crystal	symmetry	method	computed E$_g$ (incl. any SOC shift) − STH level depth [eV]
K$_8$Zn$_4$Ge$_4$O$_{17}$	P2$_1$, No. 4	derived from HSE06, and from the study of self-trapping (r²SCAN, with the carrier's self-interaction removed), with any spin-orbit correction	1.76